Calculated properties

formula	symmetry	functional	remark	result
BiZn2VO6	P-1	r2SCAN+rVV10	-	net magnetic moment 0.00 μB/atom
Cu6Pt	#148	rMS-RPBEl	-	volume 12.1 Å³/atom
Ba2Sr5Ca6	Pbam	r2SCAN	-	energy above hull 90 meV/atom; cohesive energy 1.89 eV/atom; density 2.25 g/cm³
Ca3SiO	Pm-3m	r2SCAN with spin–orbit coupling	The undoped crystal's own electrons and holes change the coefficient by 10 μV/K or more up to 10¹⁸ per cm³ at 300 K, up to 10¹⁹ at 600 K and up to 10¹⁹ at 900 K, and the second set's often at heavier doping and lower temperature too. Those values hang on the gap, and on giving electrons and holes the same relaxation time. r2SCAN usually makes a gap too narrow. HSE06 gives these bands a gap of 0.46 eV	undoped Seebeck coefficient (300 K) -45 μV/K; undoped Seebeck coefficient (600 K) 22 μV/K; undoped Seebeck coefficient (900 K) 44 μV/K
SnPbVTi2C2	#156	r2SCAN	-	density 7.59 g/cm³; cohesive energy 5.56 eV/atom; states at Fermi level 0.504 per eV per atom
NaSeO2Cl	#11	HSE06	-	calculated least direct gap 3.66 eV; calculated band gap with spin-orbit coupling 3.51 eV
AlHfCo2	#225	r2SCAN	-	colour CIELAB (L*) 72; colour CIELAB (a*) 2; colour CIELAB (b*) -3; colour CIELAB (C*) 4
C36 Laves phase Fe2Sc	-	r2SCAN	-	states at the Fermi level per eV per atom of its element (Sc 3d) 0.48; states at the Fermi level per eV per atom of its element (Fe 3d) 0.48